Computed values

Formula; Symmetry; Case; Theory; Remark; Result
AlBP2; P-4m2, tetragonal; under biaxial strain of -2.25% in the (110) plane, other dimensions fixed; PET-OMat-S (machine-learned potential); without LO-TO splitting; maximum zone-center phonon frequency (no LO-TO splitting) 694 1/cm
FeOCl-type titanium nitride bromide; -; two-dimensional crystal, 1 layer thick; PET-MAD-S 1.6+D3(BJ) (machine-learned potential); -; cleavage energy 0.28 J m⁻²